According to rev-vdW-DF2, BiNbTe4 (space group P21/m) has a unit cell volume (12 atoms) of 376.3 Å³. According to MACE-MPA-0 (machine-learned potential), rhombohedral TaZr₃SnO₁₀ (space group R3m, no. 160) has a cell volume (hexagonal axes) of 518.4 Å³ and a number of atoms in the cell of 45. According to DFT-PBEsol, Mg3ZnCd6In6 (space group P1) has a unit cell volume of 351.2 Å³ and a number of atoms in the cell of 16. At the PET-OMat-S (machine-learned potential) level, In3BP3As (space group Amm2) shows a unit-cell volume of 367.8 Å³ and a number of atoms in the cell of 16. At the EAM (force field) level, monoclinic Ta₂PdAuAl₂ (space group C2/m, no. 12) (remark: doubtful: it relaxed to a cell whose proportions differ from the given one's by over 8%) shows a unit cell volume (12 atoms) of 206.9 Å³. At the PBE+U level, monoclinic V₂Mn₅SbO₁₂ (space group C2/m, no. 12) shows a unit-cell volume of 439.2 Å³, a number of atoms in the cell of 40 and a volume per atom of 10.98 Å³. According to CHGNet 0.3.0 (machine-learned potential), trigonal CsMnOsO₆ (space group P312, no. 149) has a unit-cell volume (9 atoms) of 156.0 Å³. According to PET-OMAD-S (machine-learned potential), tetragonal Y₄AlAs₅ (space group I4/m, no. 87) has a cell volume V (20 atoms) of 457.4 Å³.